Na2Sr2NCl3 (space group R-3m)
functional: r²SCAN
magnetic moment per atom: 0.00 μB/atom

Rb2C2O4(CO3) (space group P21)
functional: r²SCAN
V/N: 17.5 A^3/atom

KTaN2 (space group I-42d), temperature: 300, bands: hse06, carriers: holes, doping: 19
functional: AMSET (r2SCAN's bands fitted to HSE06's, with spin-orbit coupling)
hole mobility at 300 K (AMSET): 17 cm²/Vs
μh (AMSET, 300 K, second-best axis): 19 cm²/Vs
polar optical phonon (POP) fraction of intrinsic hole scattering at 300 K: 93 %
1/τ_POP (holes, pure crystal, 300 K): 90.1 per ps
μp from AMSET at 300 K and 10¹⁹ holes/cm³: 19 cm²/Vs
p-type conductivity at p = 10¹⁹ cm⁻³ and 300 K (AMSET): 30 S/cm

LuHfNbO6 (space group P-1)
functional: r²SCAN
magnetic moment per atom: 0.00 μB/atom